Simulation summary

According to r2SCAN meta-GGA, NbCrFe (Imma) has a mean spins within spheres (Cr) of 1.21 μB and a mean spins within spheres (Fe) of 2.33 μB.
According to r2SCAN meta-GGA, Cu2CoO4 (Fd-3m) has a mean spins within spheres (Co) of 2.13 μB.